First-principles data

| Formula | Symmetry | Method | Distance between the nearest yttrium and iron atoms [Å] | Distance between the nearest iron and indium atoms [Å] | Distance between the nearest yttrium and indium atoms [Å] |
|---|---|---|---|---|---|
| Y11Fe4In9 | Cmmm | r²SCAN | 2.85 | 2.98 | 3.14 |